Computed values

compound	symmetry	functional	result
Ce3MgAlS7	P63	r²SCAN	log moment slope with log volume 0.12; hydrostatic bulk modulus 56.4 GPa
AlFe2Ge	P4/mmm	r²SCAN	log moment slope with log volume 2.39; hydrostatic bulk modulus 115 GPa
Sc4GeP2	Cmcm	r²SCAN	log moment slope with log volume 0.55; hydrostatic bulk modulus 89.1 GPa
Pt2Ni3	Pm	r²SCAN	log moment slope with log volume 0.75; hydrostatic bulk modulus 214 GPa
Cr5S4	I4/m	r²SCAN	log moment slope with log volume 0.67; hydrostatic bulk modulus 52.7 GPa
palladium(II,IV) fluoride (PdF3)	Pnma	r²SCAN	log moment slope with log volume -0.03; hydrostatic bulk modulus 38.6 GPa
NbMoAl6	P4/mmm	r²SCAN	log moment slope with log volume 1.82; hydrostatic bulk modulus 142 GPa
MnCr5V6	Immm	r²SCAN	log moment slope with log volume 3.78; hydrostatic bulk modulus 130 GPa
Ag3InCl8	C2/m	r²SCAN+rVV10	log moment slope with log volume 0.33; hydrostatic bulk modulus 20.8 GPa
Pt6RhNi2La3	R-3m	r²SCAN	log moment slope with log volume 2.51; hydrostatic bulk modulus 162 GPa
Pd4MnMg3	P4/mmm	r²SCAN	log moment slope with log volume 0.20